At the r²SCAN level, InAl2CrS6 (No. 15) shows a S_vib(50 K) of 20 J/(mol K), a S_vib(100 K) of 71 J/(mol K), a S_vib(200 K) of 175 J/(mol K), a S_vib(298 K) of 256 J/(mol K), a S_vib(600 K) of 417 J/(mol K) and a S_vib(1000 K) of 542 J/(mol K).

At the GGA-PBEsol level, Ca3MgO (No. 221) shows a frequency of the lowest Γ-point optical mode (negative values denote imaginary frequencies) of 153.5 cm^-1 and an entropy at 298.15 K of 160.10 J/(mol K).

According to PET-OMAD-S (machine-learned potential), Al4PAs2Sb (P-42m) has a frequency of the lowest Γ-point optical mode (negative values denote imaginary frequencies) of 77.35 cm^-1, an average linear CTE at room temperature of 3.159 ppm/°C, an overall Grueneisen parameter (T = 300 K) of 0.404, a heat capacity C_p at room temperature of 176.40 J/(mol K) and an entropy at 298.15 K of 224.80 J/(mol K).

According to self-consistent phonons (a learned potential corrected by r²SCAN, on DFT's structure as the potential relaxed it when warm), ZnAl2GeN4 (No. 121) has a vibrational entropy at 600 K from SCPH with an r2SCAN-corrected machine-learning potential of 214.4 J/(mol K), a vibrational free energy at 600 K from SCPH with an r2SCAN-corrected potential of 7.7 meV/atom, a mean atomic volume at 600 K by SCPH with an r²SCAN-corrected machine-learned force field of 10.99 Å³/atom and an anharmonicity measure σ at 600 K from SCPH with an r2SCAN-corrected potential of 0.217.